Computed values

crystal & symmetry & theory & remark & formation energy [eV/atom] \\
\hline
Cd2Hg2SSeTe2 & Amm2 & optB88-vdW & - & -0.37 \\
Ca₂LaSbO₆ & #14 & r2SCAN & - & -2.85 \\
NbMoC₂ & #174 & HSE06 & doubtful: it includes the strain energy of another functional's geometry & -0.18 \\
PdCu₃ & #25 & optB88-vdW & - & -0.05 \\
K3In3SnS8 & R-3m & r²SCAN+rVV10 & - & -1.04 \\
NaBa₄B₃N₆ & #229 & r2SCAN & - & -1.22 \\
Fe₃GeO₄ & #121 & TM & not the ground state; doubtful: it includes the strain energy of another functional's geometry & -0.81 \\
RhAsSe & P213 & PET-MAD-S 1.6 (machine-learned potential) & - & -0.66 \\
RbSrMgIn & #216 & PET-OMat-S (machine-learned potential) & - & 0.07 \\
GaAsO3 & P-1 & r²SCAN+rVV10 & - & -1.65 \\
CaGe₂ (calcium digermanide) & #136 & r²SCAN+D3(BJ) & doubtful: it includes the strain energy of another functional's geometry & 0.07 \\
LaRu₂Si₂ & #139 & r2SCAN & - & -0.94 \\